crystal & symmetry & method & remark & result \\
\hline
SnAl$_2$GeP$_4$ & Fmm2 & PBEsol & - & density of states within about 0.4 eV of the Fermi energy 0.170 states/eV per atom \\
barium gold silicide Ba$_8$Au$_2$Si & Cm & r2SCAN & - & bandgap calculated with spin–orbit coupling (SOC) 0.00 eV \\
intermetallic Hf$_2$TiRh & P4/mmm & r2SCAN & - & width of the energy range where the principal components of Re ε differ in sign 0.00 eV; ⟨ε$_2$^inter⟩ (800–2500 nm) 31 \\
ScY gate electrode on HfO$_2$ & - & r2SCAN with HSE06 band edges & a learned potential made the glass; doubtful & Schottky barrier Φ$_p$ 4.58 eV \\